DFT results

Within r2SCAN, SrRu2As2 (I4/mmm) is found to have a conventional cell volume of 198.6 Å³ and a number of formula units Z of 2.
Ga3P2As (Imm2) was studied in PBEsol, where its unit cell volume (Z = 2) equals 250.8 Å³.
Within r²SCAN+rVV10, SrSn2P2 (P-3m1) is found to have a volume of the unit cell of 136.2 Å³ and a number of atoms in the cell of 5.
Mg3N2 (P-3m1) was studied in PBEsol, where its volume of the conventional unit cell equals 57.50 Å³ and its number of atoms in the cell equals 5.